Simulation summary

## Zr3S2Te2Se2 (space group P1), P1 order with 53% unlike pairs
r²SCAN+D3(BJ) results
relative energy taking the P1 atomic ordering with 67% unlike-species pairs as zero: 1.112 meV/atom

## Zn5Te2SSe2 (space group P1), P1 order with 50% unlike pairs
HSE06 results
relative energy taking the P1 atomic ordering with 67% unlike-species pairs as zero: 1.411 meV/atom